Computed values

With SCAN, we obtain for NbRh3 (Pm-3m) an elastic stiffness c33 of 450 GPa, an elastic stiffness c44 of 202 GPa and an elastic stiffness c66 of 202 GPa.
With HISS+SOC, we obtain for Ga2ZnGeO6 (R3) an elastic stiffness c33 of 377.3 GPa, an elastic stiffness c44 of 70.15 GPa, a Poisson's ratio (Voigt–Reuss–Hill average) of 0.326, an isotropic aggregate VP of 7.468 km/s, a transverse elastic wave velocity in the polycrystal of 3.797 km/s and a Debye temperature ΘD from the average sound velocity of 597.4 K.